crystal	symmetry	method	result
K3Mn2CrO6	C2/m	r²SCAN+U+rVV10	conventional cell volume (Z = 2) 295.4 Å³
RuIr2Si2	P-3m1	PET-MAD-S 1.6 (machine-learned potential)	volume of the conventional unit cell 70.11 Å³; number of formula units Z 1; volume per atom 14.02 Å³
RbK2Mn2O4	Cmcm	PBE+U	unit cell volume 689.8 Å³; number of atoms in the cell 36
Li2Ca2SiTe	Pmc2_1	r²SCAN+rVV10	unit cell volume (12 atoms) 274.4 Å³; volume per atom 22.87 Å³